Ba2Sb2O7 (#74) was studied in HSE06, where its volume of the unit cell equals 647.2 Å³ and its number of formula units Z equals 4.
MnFeZn4 (P4/mmm) was studied in r²SCAN, where its volume of the conventional unit cell (Z = 1) equals 81.68 Å³.
Within r²SCAN, Pd2Cl3F5 (Cm) is found to have a conventional cell volume (Z = 2) of 322.7 Å³ and a volume per atom of 16.13 Å³.
Sc2Bi2As3I3 (#12) was studied in PBE+D3(BJ), where its volume of the conventional unit cell equals 580.9 Å³ and its number of formula units Z equals 2.
ScIr2In (#225) was studied in PBEsol, where its volume of the unit cell equals 258.9 Å³, its number of formula units Z equals 4 and its volume per atom equals 16.18 Å³.
Within r²SCAN, Sm3AlS6 (#36) is found to have a unit cell volume (40 atoms) of 961.6 Å³ and a volume per atom of 24.04 Å³.
Within r²SCAN, Rb2LiGdH6 (#225) is found to have a cell volume V of 678.0 Å³, a number of formula units Z of 4 and a volume per atom of 16.95 Å³.
Na3NpO4 (#69) was studied in r²SCAN, where its unit cell volume equals 840.0 Å³, its number of formula units Z equals 8 and its volume per atom equals 13.13 Å³.
Within r²SCAN, ordered Fe3Al0.5Ga0.5Si2 (#139) is found to have a unit cell volume of 253.7 Å³, a number of atoms in the cell of 24 and a volume per atom of 10.57 Å³.
Within r2SCAN+rVV10, Fe2VSe3 (P21/m) is found to have a volume of the unit cell of 242.8 Å³ and a number of formula units Z of 2.
Cd2CoO4 (#227) was studied in r2SCAN+U, where its unit cell volume equals 708.4 Å³ and its number of formula units Z equals 8.
LaAg3Zn2 (#191) was studied in SevenNet-0 (machine-learned potential), where its unit cell volume equals 122.8 Å³, its number of atoms in the cell equals 6 and its volume per atom equals 20.46 Å³.
Mo5Al2 (R-3m) was studied in EAM (force field), where its cell volume V (hexagonal axes, 21 atoms) equals 344.6 Å³.
Within r²SCAN, MgMn2Co6Ge4 (#191) is found to have a unit cell volume of 174.1 Å³ and a number of formula units Z of 1.
Within r²SCAN, Sr2UN3 (#70) is found to have a unit cell volume (96 atoms) of 1621 Å³.
Within HSE06, gamma-TaNO is found to have a unit cell volume of 321.3 Å³, a number of atoms in the cell of 24 and a volume per atom of 13.39 Å³.
Within r2SCAN+rVV10, Sr5Pt4Sb4Cl2 (R-3m) is found to have a conventional cell volume (hexagonal axes) of 1218 Å³, a number of atoms in the cell of 45 and a volume per atom of 27.07 Å³.
Pb2Sb2Te3S2 (Cm) was studied in LDA, where its unit-cell volume (18 atoms) equals 545.6 Å³.
Cs3RbCl4 (Cmmm) was studied in PET-OMat-S (machine-learned potential), where its unit-cell volume equals 576.2 Å³ and its number of formula units Z equals 2.
InSn2 (C2/m) was studied in r2SCAN+D3(BJ)-ATM, where its unit-cell volume equals 159.5 Å³ and its number of atoms in the cell equals 6.
Within r²SCAN, La2Ni3RhSn4 (P-4m2) is found to have a volume of the unit cell of 206.9 Å³ and a number of formula units Z of 1.
PtAl3InGa (I212121) was studied in MACE-MPA-0 (machine-learned potential), where its cell volume V (Z = 4) equals 464.6 Å³.
Within r2SCAN+rVV10, Ac4SeS5 (#71) is found to have a conventional cell volume of 636.0 Å³ and a number of formula units Z of 2.
La2ZnIn2 (C2/m) was studied in r²SCAN, where its cell volume V (20 atoms) equals 566.4 Å³.